DFT results

Calculations on K2TiI4Cl2 in C2/m with r2SCAN+rVV10 yield an electron effective mass of 2.00 m0.
Calculations on GeSb2S4 in I-4m2 with PET-OMAD-S (machine-learned potential) yield a ΔHf of -0.20 eV/atom.